Calculated properties

r2SCAN+SOC run on rhombohedral Mg2Al3VS8 [R-3m] finished: V orbital magnetic moment (spin quantization axis along a) = -0.032 μB
r2SCAN+SOC run on tetragonal FeCo2GaN [P4/mmm] finished: N orbital moment for magnetization along the c axis = 0.004 μB, Co orbital magnetic moment (spin quantization axis along a) = 0.028 μB, N orbital magnetic moment (spin quantization axis along a) = 0.000 μB
r2SCAN+SOC run on tetragonal V2FePt9 [P4/mmm] finished: V orbital moment for magnetization along the c axis = 0.066 μB, V orbital magnetic moment (spin quantization axis along a) = 0.047 μB
r2SCAN+SOC run on β-NiZn [Pm-3m] finished: Ni orbital magnetic moment (spin quantization axis along a) = 0.015 μB
r2SCAN+SOC run on Sc2Fe3Al [R-3m] finished: Sc orbital moment for magnetization along the c axis = -0.003 μB, Sc orbital magnetic moment (spin quantization axis along a) = -0.001 μB
r2SCAN+SOC run on tetragonal Mn6NiPdN2 [P4/mmm] finished: Ni orbital moment for magnetization along the c axis = 0.038 μB, Pd orbital moment for magnetization along the c axis = 0.020 μB, Ni orbital magnetic moment (spin quantization axis along a) = 0.028 μB, Pd orbital magnetic moment (spin quantization axis along a) = 0.013 μB
r2SCAN+SOC run on tetragonal TiFeCo2Ir2Ga2 [P-4m2] finished: Ir orbital magnetic moment (spin quantization axis along a) = 0.010 μB
r2SCAN+SOC run on VAlB4 [Immm] finished: V orbital moment for magnetization along the c axis = -0.005 μB
r2SCAN+SOC run on monoclinic MnSe5 [P2/m] finished: Mn orbital moment for magnetization along the b axis = 0.030 μB
r2SCAN+SOC run on rhombohedral GdInTe2 [R-3m] finished: Gd orbital magnetic moment (spin quantization axis along a) = 0.025 μB
r2SCAN+SOC run on tetragonal Ti3WCo2 [P4/mmm] finished: W orbital moment for magnetization along the c axis = -0.003 μB, Co orbital moment for magnetization along the c axis = 0.047 μB, Co orbital magnetic moment (spin quantization axis along a) = 0.048 μB
r2SCAN+SOC run on Hf4FeSi [P4/mcc] finished: Fe orbital moment for magnetization along the c axis = 0.055 μB
r2SCAN+SOC run on Mn2FeAuN [P4/mmm] finished: N orbital moment for magnetization along the c axis = -0.002 μB
r2SCAN+SOC run on monoclinic GeVTe6 [C2/m] finished: V orbital magnetic moment (spin quantization axis along [1 0 0.09]) = -0.004 μB, V orbital moment for magnetization along the b axis = -0.005 μB
r2SCAN+SOC run on tetragonal ScVGe [I4/mmm] finished: V orbital moment for magnetization along the c axis = -0.025 μB, V orbital magnetic moment (spin quantization axis along a) = -0.021 μB
r2SCAN+SOC run on rhombohedral GaVF6 [R-3] finished: V orbital moment for magnetization along the c axis = -0.028 μB, V orbital magnetic moment (spin quantization axis along a) = -0.039 μB
r2SCAN+SOC run on tetragonal ThCr2Ge2 [I4/mmm] finished: Cr orbital moment for magnetization along the c axis = -0.028 μB, Cr orbital magnetic moment (spin quantization axis along a) = -0.030 μB
r2SCAN+SOC run on Ni2PtCu5 [I4/mmm] finished: Pt orbital moment for magnetization along the c axis = 0.003 μB, Ni orbital magnetic moment (spin quantization axis along a) = 0.022 μB, Pt orbital magnetic moment (spin quantization axis along a) = -0.001 μB
r2SCAN+SOC run on Ni2PdPt2 [C2/m] finished: Pt orbital moment for magnetization along the b axis = 0.101 μB
r2SCAN+SOC run on tetragonal Hf2NbCo [P4/mmm] finished: Co orbital moment for magnetization along the c axis = 0.060 μB, Co orbital magnetic moment (spin quantization axis along [110]) = 0.066 μB
r2SCAN+SOC run on orthorhombic AgMgPt2O6 [Cmmm] finished: Ag orbital moment for magnetization along the c axis = 0.064 μB, Ag orbital magnetic moment (spin quantization axis along a) = 0.018 μB
r2SCAN+SOC run on orthorhombic Sc6CoRh5 [Cmmm] finished: Co orbital moment for magnetization along the b axis = 0.040 μB, Co orbital magnetic moment (spin quantization axis along a) = 0.040 μB
r2SCAN+SOC run on VSiTe [P4/nmm] finished: V orbital magnetic moment (spin quantization axis along [1 −1 0]) = -0.008 μB
r2SCAN+SOC run on tetragonal TiNbNi2Si4 [P4mm] finished: Ti orbital moment for magnetization along the c axis = 0.003 μB, Nb orbital moment for magnetization along the c axis = 0.003 μB, Ni orbital moment for magnetization along the c axis = 0.026 μB, Ti orbital magnetic moment (spin quantization axis along a) = -0.003 μB